First-principles data

Compound & Symmetry & Functional & Result \\
\hline
Pa2NpO6 & P-3m1 & r2SCAN meta-GGA & sizes of spin moments (with spin-orbit coupling, Pa) 0.29 μB; sizes of spin moments (with spin-orbit coupling, Np) 3.16 μB; net spin moment (with spin-orbit coupling) 0.80 μB per formula unit \\
Ba2NiCuSb2 & P-6m2 & r2SCAN+rVV10 & sizes of spin moments (with spin-orbit coupling, Ni) 0.37 μB; net spin moment (with spin-orbit coupling) 0.48 μB per formula unit \\
IrO(PO4) & C2/c & r2SCAN meta-GGA & sizes of spin moments (with spin-orbit coupling, Ir) 0.36 μB; net spin moment (with spin-orbit coupling) 0.95 μB per formula unit \\
YVW2O8 & P2/c & r2SCAN+U & sizes of spin moments (with spin-orbit coupling, V) 1.61 μB; sizes of spin moments (with spin-orbit coupling, W) 0.41 μB; net spin moment (with spin-orbit coupling) 3.96 μB per formula unit \\
BiCu2VO6 & P-1 & r2SCAN meta-GGA & sizes of spin moments (with spin-orbit coupling, Cu) 0.63 μB \\
NiIrCl6 & P-31c & r2SCAN+U+rVV10 & sizes of spin moments (with spin-orbit coupling, Ni) 1.64 μB \\
Tl4VF7 & C2/m & r2SCAN+U & sizes of spin moments (with spin-orbit coupling, V) 1.52 μB \\
MnAu14In & Amm2 & r2SCAN meta-GGA & sizes of spin moments (with spin-orbit coupling, Mn) 4.32 μB \\
NaCeTeS & R3m & r2SCAN+rVV10 & sizes of spin moments (with spin-orbit coupling, Ce) 1.00 μB \\
PuRuB4 & Cmmm & r2SCAN meta-GGA & sizes of spin moments (with spin-orbit coupling, Pu) 4.02 μB \\
Rb3Ce2ThTe6 & C2/m & r2SCAN+rVV10 & sizes of spin moments (with spin-orbit coupling, Ce) 1.18 μB \\
Na2CaPuSe4 & P2/m & r2SCAN+rVV10 & sizes of spin moments (with spin-orbit coupling, Pu) 3.98 μB \\
Fe2Ni5Ir2 & C2/m & r2SCAN meta-GGA & sizes of spin moments (with spin-orbit coupling, Fe) 3.09 μB; sizes of spin moments (with spin-orbit coupling, Ni) 0.83 μB; sizes of spin moments (with spin-orbit coupling, Ir) 0.42 μB; net spin moment (with spin-orbit coupling) 10.70 μB per formula unit \\
Ba2CaTaO6 & C2/m & r2SCAN meta-GGA & sizes of spin moments (with spin-orbit coupling, O) 0.17 μB; net spin moment (with spin-orbit coupling) 1.00 μB per formula unit \\
SnTc(PO4)2 & C2/m & r2SCAN meta-GGA & sizes of spin moments (with spin-orbit coupling, Tc) 1.67 μB \\
SrUTaO6 & P-31c & r2SCAN+U & sizes of spin moments (with spin-orbit coupling, U) 0.83 μB; net spin moment (with spin-orbit coupling) 0.93 μB per formula unit \\